Calculated properties

| Formula | Space group | Functional | Result |
|---|---|---|---|
| cubic inverse perovskite Ca₃GeO | - | r2SCAN | volume of the unit cell 104.1 Å³; number of atoms in the cell 5 |
| ThPa₂O₇ | R3̄m | r2SCAN | unit cell volume (hexagonal axes, 30 atoms) 417.3 Å³ |
| PbSi₃CGe₃ | Pmm2 | MACE-MPA-0 (machine-learned potential) | cell volume (8 atoms) 166.4 Å³; volume per atom 20.79 Å³ |
| Li6MnCl8 | Fm-3m | r²SCAN+rVV10 | cell volume V 1064 Å³; number of formula units Z 4 |